## Hf2AlC MAX phase (P63/mmc)
r2SCAN results
λ_ep⟨(ħω)²⟩ with the r²SCAN functional: 230 meV²
α²F-weighted log-average phonon energy from r2SCAN: 21.4 meV

## SrMgF4 (Cmc21), Sc on Mg's site
r2SCAN with HSE06 band edges results
zero-phonon energy for hole capture at a centre of charge 0: 8.05 eV
Franck-Condon shift d_FC for capture of a hole by a center of charge 0: 2.08 eV
avg. phonon energy (h⁺ capture at q = 0): 42 meV
lower bound to the Huang-Rhys S factor for hole capture at a centre in charge state 0: 49.6
classical energy barrier for hole capture by multiphonon emission at charge 0: 4.29 eV
peak emission energy E_em for hole capture at charge 0 (if radiative): 5.97 eV

## La4GeTe3 (Cmmm)
PBEsol results
K_0: 60 GPa

## NiMn3 (P-4m2)
r2SCAN results
density: 7.09 g/cm³
formation energy with respect to competing phases: 33 meV/atom
crystal binding energy relative to isolated atoms: 3.70 eV atom⁻¹
N(E_F): 0.69 per eV per atom

## VRuIr2 (Ama2)
r2SCAN results
formation energy: -0.44 eV atom⁻¹

## Mg6GaBi3 (Pbam)
r2SCAN+rVV10 results
⟨q_Bader⟩(Mg): 1.48 e
⟨q_Bader⟩(Ga): -2.24 e
⟨q_Bader⟩(Bi): -2.22 e

## Cu2Y2O2SeS (P4mm)
r2SCAN results
atomic volume: 15.8 Å3/atom

## Zn2Pt3Ba3 (Cmcm)
r2SCAN results
wavelength of the dip in reflectivity: 480 nm
reflectivity at the dip wavelength: 40 %

## VNbO5 (Cm)
r2SCAN results
density: 4.35 g/cm³
formation energy with respect to competing phases: 92 meV/atom
crystal binding energy relative to isolated atoms: 6.24 eV atom⁻¹

## C3H10CdNO7P (Cc)
r2SCAN+rVV10 shifted to the HSE06 gap results
E_onset (direct absorption, α = 1/μm): 6.74 eV
calculated onset–gap separation (E_onset − E_gap): 0.23 eV
E_onset (direct absorption, α = 10/μm): 7.09 eV
α at 589 nm (direct transitions only): 0.00 per μm
ideal solar cell efficiency for a 0.5 μm thick absorber with direct absorption only: 0.0 %

## VZn2AcN4 (I-42m), uniaxially strained by +1% along [001]
r2SCAN+rVV10+SOC results
E(ε) − E(0): 0.342 meV/atom
uniaxial stress σ (positive in tension): 0.821 GPa

## Ag2In2TeS3 (C2)
HSE06 results
electronic dielectric constant: 6.64
refractive index (RI): 2.58
birefringence: 0.057
sub-gap reflectivity R: 0.194
electronic polarizability: 32.7 Å³ per formula unit

## InAg4Y3S8 (R-3m)
r2SCAN+rVV10 results
stiffness coefficient c11: 130 GPa
stiffness coefficient c12: 60.1 GPa
stiffness coefficient c13: 55.3 GPa
stiffness coefficient c33: 89.0 GPa
stiffness coefficient c44: 5.8 GPa
stiffness coefficient c14: -2.9 GPa

## (001) In2CuCa surface (Cmcm), top layer In, then CaCu
r2SCAN results
work function φ: 4.27 eV

## RhGaS3 (Pnma), calculated at 300 K
r2SCAN results
3rd-order/2nd-order force ratio in percent for thermal displacements with classical statistics: 15
4ph percentage of the scattering rate of heat-carrying modes: 5
percentage of lattice thermal conductivity from wave-like tunnelling: 0.00

## RbHC4O4Cl6 (C2/c)
r2SCAN + SOC results
spin-splitting energy ΔE (VB): 0.00 meV
valence-band spin-splitting coefficient α: 0.00 eV Å
spin-orbit-induced spin splitting in the conduction band: 0.00 meV
SOC-induced spin-splitting parameter α (conduction band): 0.00 eV Å